{"formula": "V₄MnAl", "sg": "C2/m", "xc": "r²SCAN", "field gradient Vzz (Mn) [×10²¹ V/m²]": 1.86, "field gradient's asymmetry (Mn)": 0.72, "quadrupole coupling size (Mn) [MHz]": 14.9, "highest NQR line (Mn) [MHz]": 4.12, "field gradient Vzz (Al) [×10²¹ V/m²]": 0.51, "field gradient's asymmetry (Al)": 0.26}
{"formula": "C₁₆H₁₃NO₅S₂Se", "sg": "P2₁", "xc": "r2SCAN+rVV10", "field gradient Vzz (N) [×10²¹ V/m²]": -4.71, "field gradient's asymmetry (N)": 0.08, "quadrupole coupling size (N) [MHz]": 2.33, "highest NQR line (N) [MHz]": 1.80, "field gradient Vzz (Se) [×10²¹ V/m²]": 40.8, "field gradient's asymmetry (Se)": 0.83}